First-principles data

Within r2SCAN+rVV10, LiNdS2 (No. 166) is found to have a volume of the unit cell (hexagonal axes) of 262.2 Å³ and a number of formula units Z of 3.
Within GGA-PBEsol, YNaSSe (No. 65) is found to have a volume of the unit cell of 373.3 Å³ and a number of formula units Z of 4.
MnVO4 (Cmmm) was studied in GGA-PBEsol, where its volume of the unit cell equals 112.2 Å³ and its number of formula units Z equals 2.
Within GGA-PBEsol, Ti3Mo18Re6Se32 (No. 146) is found to have a volume of the unit cell (hexagonal axes, 177 atoms) of 3567 Å³.
Sr3Co2Se5Cl2 (No. 139) was studied in rev-vdW-DF2, where its volume of the unit cell (24 atoms) equals 571.9 Å³ and its volume per atom equals 23.83 Å³.
Within LAK, fct CoPt is found to have a volume of the unit cell (2 atoms) of 28.05 Å³.
α-As2Te3 (C2/m) was studied in r2SCAN+D4, where its volume of the unit cell equals 591.4 Å³, its number of formula units Z equals 4 and its volume per atom equals 29.57 Å³.
Within PET-OMat-S (machine-learned potential), Li2Pd2PtSN8 (No. 12) is found to have a volume of the unit cell of 306.4 Å³ and a number of atoms in the cell of 28.
Within GGA-PBEsol, MoAs (No. 109) is found to have a volume of the unit cell of 127.3 Å³, a number of formula units Z of 4 and a volume per atom of 15.91 Å³.
Within GGA-PBE, TmNi3BeB (No. 191) is found to have a volume of the unit cell of 140.2 Å³ and a number of formula units Z of 2.
Cs2MgI2Cl2 (No. 139) was studied in BLYP+D3(BJ), where its volume of the unit cell equals 508.7 Å³ and its number of atoms in the cell equals 14.
InGa3N4 (No. 6) was studied in GGA-PBEsol, where its volume of the unit cell (8 atoms) equals 98.62 Å³ and its volume per atom equals 12.33 Å³.
RuPtAgAl3 (Amm2) was studied in BEEF-vdW, where its volume of the unit cell equals 183.7 Å³ and its number of formula units Z equals 2.
gamma-TiCu was studied in GAM, where its volume of the unit cell equals 59.22 Å³ and its number of formula units Z equals 2.
BaReO4F (No. 12) was studied in r²SCAN, where its volume of the unit cell (28 atoms) equals 576.0 Å³ and its volume per atom equals 20.57 Å³.
Ti2CN (P4/mmm) was studied in revPBE, where its volume of the unit cell (Z = 1) equals 40.09 Å³.